Calculated properties

MgIn2Ga9 [P4/mmm] | r²SCAN | In 5s partial density of states at the Fermi level per eV per In atom: 0.12 | In 5p partial density of states at the Fermi level per eV per In atom: 0.27 | Ga 4s partial density of states at the Fermi level per eV per Ga atom: 0.10 | Ga 4p partial density of states at the Fermi level per eV per Ga atom: 0.33
orthorhombic Ag2MgTeS4 [Imma, No. 74] | r²SCAN | Ag 4d partial density of states at the Fermi level per eV per Ag atom: 0.021 | Te 5s partial density of states at the Fermi level per eV per Te atom: 0.023 | Te 5p partial density of states at the Fermi level per eV per Te atom: 0.10 | S 3p partial density of states at the Fermi level per eV per S atom: 0.053
tetragonal V2FeCoIr2Al2 [P-4m2, No. 115] | r²SCAN | V 3d partial density of states at the Fermi level per eV per V atom: 0.94 | Fe 3d partial density of states at the Fermi level per eV per Fe atom: 0.87 | Co 3d partial density of states at the Fermi level per eV per Co atom: 0.29 | Ir 5d partial density of states at the Fermi level per eV per Ir atom: 0.27 | Al 3p partial density of states at the Fermi level per eV per Al atom: 0.17
Ba2Pd12As7 [P-3] | r²SCAN | Ba 5d partial density of states at the Fermi level per eV per Ba atom: 0.50 | Pd 4d partial density of states at the Fermi level per eV per Pd atom: 0.46 | As 4s partial density of states at the Fermi level per eV per As atom: 0.043 | As 4p partial density of states at the Fermi level per eV per As atom: 0.65
monoclinic La3IrC4 [C2/m, No. 12] | r²SCAN | La 5d partial density of states at the Fermi level per eV per La atom: 0.32 | La 4f partial density of states at the Fermi level per eV per La atom: 0.047 | Ir 5d partial density of states at the Fermi level per eV per Ir atom: 0.084 | C 2p partial density of states at the Fermi level per eV per C atom: 0.067
tetragonal Sr2Ru7B8 [P4_2/m, No. 84] | r²SCAN | Sr 4d partial density of states at the Fermi level per eV per Sr atom: 0.14 | Ru 4d partial density of states at the Fermi level per eV per Ru atom: 0.49 | B 2p partial density of states at the Fermi level per eV per B atom: 0.095
hexagonal Y8PdS3 [P6_3mc, No. 186] | r2SCAN+rVV10 | Y 4d partial density of states at the Fermi level per eV per Y atom: 0.75 | Pd 4d partial density of states at the Fermi level per eV per Pd atom: 0.11 | S 3p partial density of states at the Fermi level per eV per S atom: 0.051
Y2IrPtAl4 [Amm2] | r²SCAN | Y 4d partial density of states at the Fermi level per eV per Y atom: 0.83 | Ir 5d partial density of states at the Fermi level per eV per Ir atom: 0.39 | Pt 5d partial density of states at the Fermi level per eV per Pt atom: 0.18 | Al 3p partial density of states at the Fermi level per eV per Al atom: 0.39
orthorhombic MoCoGe [Pnma, No. 62] | r²SCAN | Mo 4d partial density of states at the Fermi level per eV per Mo atom: 0.79 | Co 3d partial density of states at the Fermi level per eV per Co atom: 0.52 | Ge 4s partial density of states at the Fermi level per eV per Ge atom: 0.014 | Ge 4p partial density of states at the Fermi level per eV per Ge atom: 0.054
Nb4GaB2P [P-6m2] | r²SCAN | Nb 4d partial density of states at the Fermi level per eV per Nb atom: 0.37 | Ga 4s partial density of states at the Fermi level per eV per Ga atom: 0.002 | Ga 4p partial density of states at the Fermi level per eV per Ga atom: 0.057 | B 2p partial density of states at the Fermi level per eV per B atom: 0.015 | P 3p partial density of states at the Fermi level per eV per P atom: 0.033
orthorhombic Ti3Ta2Mo3 [Immm, No. 71] | r²SCAN | Ti 3d partial density of states at the Fermi level per eV per Ti atom: 1.18 | Ta 5d partial density of states at the Fermi level per eV per Ta atom: 0.93 | Mo 4d partial density of states at the Fermi level per eV per Mo atom: 0.98
tetragonal BaIn2Sn2 [I4/mmm, No. 139] | r²SCAN | Ba 5d partial density of states at the Fermi level per eV per Ba atom: 0.21 | In 5s partial density of states at the Fermi level per eV per In atom: 0.043 | In 5p partial density of states at the Fermi level per eV per In atom: 0.19 | Sn 5s partial density of states at the Fermi level per eV per Sn atom: 0.061 | Sn 5p partial density of states at the Fermi level per eV per Sn atom: 0.35